{"formula": "Y4AlGe4", "sg": "C2/m", "xc": "r²SCAN", "shear modulus [GPa]": 52.5, "Young's modulus [GPa]": 130, "Poisson ratio": 0.24, "density [g/cm³]": 5.66, "hydrostatic bulk modulus [GPa]": 82.5, "universal anisotropy index": 0.71}
{"formula": "Ti7GaN2", "sg": "Fm-3m", "xc": "HSE06", "lowest optical phonon at the zone centre (negative if imaginary) [cm⁻¹]": 104.9}